Calculated properties

Crystal; Symmetry; System; Functional; Remark; Result
hafnium zirconate (HfZrO4); Pc; complex formed by a H interstitial defect and the O self-interstitial, ordered mixed crystal; r2SCAN; -; "pairing energy (positive if bound) for H_{i}⁺ + O_{i}⁰ ⇌ (H_{i}-O_{i})⁺ 0.05 eV; pairing energy (positive if bound) for H_{i}⁺ + O_{i}²⁻ ⇌ (H_{i}-O_{i})⁻ 0.72 eV; pairing energy (positive if bound) for H_{i}⁻ + O_{i}²⁻ ⇌ (H_{i}-O_{i})³⁻ 0.38 eV"
monoclinic HfO2; P21/c; Lu on Hf's site next to N on O's site; HSE06; "the host may rearrange around Lu_Hf–N_O(+5); Lu_Hf–N_O(+5) may not be converged; the host may rearrange around N_O(+6); N_O(+6) may not be converged"; pairing energy (positive if bound) for Fermi level at the host's own trapped hole's level 0.98 eV